Within diffusion Monte Carlo on cohesion (with LDA's fixed nodes), Al5As3Se3 [Pmm2] is found to have a DMC cohesive energy of 3.94 eV atom⁻¹.